Computed values

C28H26Mn2N4O10 (space group P-1); r²SCAN+rVV10; μ_0M_s: 0.18 T
CrMoO6Sn (space group No. 102); r²SCAN+U; μ_0M_s: 0.47 T